First-principles data

compound  space group  method  remark  result
ScPO₃  R3m  rSCAN  -  unit-cell volume (hexagonal axes) 211.8 Å³; number of formula units Z 3
InGa2Al2P5  C2221  SevenNet-l3i5 (machine-learned potential)  -  unit-cell volume 874.8 Å³; number of formula units Z 4
Ti₄Ge₂AlPb  P2/m  PBEsol  -  unit-cell volume (8 atoms) 147.5 Å³
ZnSiP₂  Pca2₁  HSE06  -  unit-cell volume (32 atoms) 611.2 Å³; volume per atom 19.10 Å³
barium iridium fluoride BaIrF₆  R3̄  r2SCAN  -  unit-cell volume (hexagonal axes) 343.4 Å³; number of formula units Z 3
Au2CdInSn  P-6m2  PBE+D3(BJ)  -  unit-cell volume (Z = 2) 228.8 Å³
SrPt₄Sn intermetallic  F4̄3m  PET-OMAD-S (machine-learned potential)  -  unit-cell volume (Z = 4) 445.7 Å³
TiSn2S6  R-3  rev-vdW-DF2  -  unit-cell volume (hexagonal axes) 589.8 Å³; number of atoms in the cell 27; volume per atom 21.85 Å³
sodium lead iridium hydride NaPbIrH₆  F4̄3m  HSE06  -  unit-cell volume (36 atoms) 411.3 Å³
cobalt nickel carbide CoNiC₄  R3̄m  PET-OMat-S (machine-learned potential)  -  unit-cell volume (hexagonal axes) 142.7 Å³; number of atoms in the cell 18
barium calcium magnesium germanide Ba₄CaMg₃Ge₄  Pm  PBEsol  -  unit-cell volume (Z = 1) 342.2 Å³; volume per atom 28.52 Å³
Rh₂PdZn₄ intermetallic  I4/mmm  r2SCAN  -  unit-cell volume 207.9 Å³; number of atoms in the cell 14
In₄PAsSb₂  Pmm2  LDA  -  unit-cell volume 238.8 Å³; number of atoms in the cell 8
radium magnesium bismuth hydride RaMgBiH  P3m1  HSE06  -  unit-cell volume 112.6 Å³; number of formula units Z 1
U₂N₂Se  P3̄m1  r2SCAN  -  unit-cell volume 89.55 Å³; number of formula units Z 1; volume per atom 17.91 Å³
Mg₂PdSn₂ intermetallic  C2/m  r2SCAN  -  unit-cell volume 441.2 Å³; number of formula units Z 4
BiAgOSe  P4/nmm  MACE-MPA-0 (machine-learned potential)  -  unit-cell volume (8 atoms) 156.0 Å³
rhombohedral BaBiO3  R-3  r2SCAN  -  unit-cell volume (hexagonal axes) 498.7 Å³; number of atoms in the cell 30
FeAlRh2O6  R3  r2SCAN+U  -  unit-cell volume (hexagonal axes) 299.4 Å³; number of formula units Z 3; volume per atom 9.980 Å³
Hf2CP  P63/mmc  r2SCAN  -  unit-cell volume (Z = 2) 121.4 Å³; volume per atom 15.17 Å³
ZnHg₃S₂Se₂  P3m1  r2SCAN  doubtful  unit-cell volume (8 atoms) 209.0 Å³
hcp Cr  P6₃/mmc  PBE  -  unit-cell volume 23.74 Å³; number of atoms in the cell 2; volume per atom 11.87 Å³
Ga2Al4PAs5  P3m1  PBE  -  unit-cell volume 282.8 Å³; number of atoms in the cell 12
Nb₂BAs  P6₃/mmc  SevenNet-0 (machine-learned potential)  -  unit-cell volume 122.0 Å³; number of formula units Z 2; volume per atom 15.25 Å³
Y₂RhZn₁₆ intermetallic  R3m  r2SCAN  -  unit-cell volume (hexagonal axes) 878.4 Å³; number of formula units Z 3; volume per atom 15.41 Å³
copper selenide CuSe  P4/nmm  PBE+D3(BJ)  -  unit-cell volume 72.24 Å³; number of formula units Z 2
FeRh2In  P4/mmm  r2SCAN+rVV10  -  unit-cell volume (Z = 1) 59.11 Å³; volume per atom 14.78 Å³
PtAu2CdZn4  R-3m  PBEsol  -  unit-cell volume (hexagonal axes) 370.4 Å³; number of atoms in the cell 24
Mn₂PdAu intermetallic  Fm3̄m  LDA  not the ground state  unit-cell volume 233.4 Å³; number of atoms in the cell 16
Sc₂ZrPt₃ intermetallic  Immm  BEEF-vdW  -  unit-cell volume (Z = 2) 231.0 Å³; volume per atom 19.25 Å³
lithium zinc aluminum telluride LiZn₆Al₁₇Te₃₂  P1  HSE06  -  unit-cell volume 1752 Å³; number of formula units Z 1
Cd₂Zn₂STe₃  C2  HSEsol+SOC  -  unit-cell volume 452.3 Å³; number of formula units Z 2